* LiRbO [No. 62]: MACE-MPA-0 (machine-learned potential) cell volume V (12 atoms) 214.3 Å³
* OsLaNaH6 [No. 216]: r2SCAN volume of the unit cell 393.5 Å³, number of atoms in the cell 36, volume per atom 10.93 Å³
* InNi4 [No. 74]: MACE-MPA-0 (machine-learned potential) cell volume (20 atoms) 254.2 Å³
* LaAsO4 [No. 141]: r2SCAN unit-cell volume 360.0 Å³, number of atoms in the cell 24
* Sn2ZnNiU2 [No. 187]: PET-OMat-S (machine-learned potential) unit cell volume 121.7 Å³, number of atoms in the cell 6, volume per atom 20.29 Å³
* HfRb2Se3 [No. 63]: r2SCAN+rVV10 unit cell volume 805.0 Å³, number of formula units Z 4, volume per atom 33.54 Å³
* Na2NO4H [No. 1]: r2SCAN+rVV10 volume of the unit cell 99.28 Å³, number of atoms in the cell 8, volume per atom 12.41 Å³
* As3PS6 [No. 4]: r2SCAN+D3(BJ) volume of the unit cell (Z = 2) 467.7 Å³
* YInCl6 [C2/c]: vdW-DF-cx unit-cell volume 903.3 Å³, number of atoms in the cell 32
* BiCoNaO4 [No. 95]: PBE+U unit cell volume (28 atoms) 377.7 Å³
* Be3CuBS5 [No. 20]: r2SCAN unit-cell volume (Z = 4) 571.6 Å³, volume per atom 14.29 Å³
* K2S [Fm-3m]: LDA volume of the conventional unit cell (Z = 4) 368.9 Å³, volume per atom 30.74 Å³